DFT results

According to r2SCAN+U, Sr$_3$Ti$_2$VO$_9$ (space group #12) has a volume of the unit cell (30 atoms) of 354.6 Å³ and a volume per atom of 11.82 Å³.
According to PET-OMat-S (machine-learned potential), LiCo3Fe3Si3Ge (space group R3m) has a volume of the unit cell (hexagonal axes, Z = 3) of 389.6 Å³.
At the r²SCAN level, Fe$_3$Co$_2$Ga$_3$ (space group #65) shows a volume of the unit cell of 192.6 Å³ and a number of atoms in the cell of 16.
According to r²SCAN, Sr$_4$SiSe$_2$ (space group #11) has a volume of the unit cell of 2264 Å³ and a number of formula units Z of 10.
According to r2SCAN+U, Y$_3$Fe$_2$Ga$_3$O$_{12}$ garnet has a volume of the unit cell of 1880 Å³ and a number of formula units Z of 8.
At the HSE level, AgZnGaTe$_3$ (space group #1) shows a volume of the unit cell (Z = 1) of 181.8 Å³ and a volume per atom of 30.30 Å³.
According to r²SCAN, CuCd$_2$GaTe$_4$ (space group #82) has a volume of the unit cell of 496.6 Å³, a number of atoms in the cell of 16 and a volume per atom of 31.04 Å³.
At the r²SCAN level, CaB$_4$O$_7$ (calcium tetraborate) (space group #62) shows a volume of the unit cell (Z = 4) of 386.9 Å³.
According to r2SCAN+U+rVV10, Bi2FePdO6 (space group P21/c) has a volume of the unit cell of 490.0 Å³ and a number of formula units Z of 4.
At the LDA level, Au (gold) (space group #139) shows a volume of the unit cell of 34.03 Å³ and a number of atoms in the cell of 2.
At the GGA-PBE level, BiScO$_3$ (bismuth scandate) (space group #161) shows a volume of the unit cell (hexagonal axes, 30 atoms) of 423.5 Å³.
According to SG4, ZnIn$_2$SnAs$_4$ (space group #121) has a volume of the unit cell (16 atoms) of 424.5 Å³ and a volume per atom of 26.53 Å³.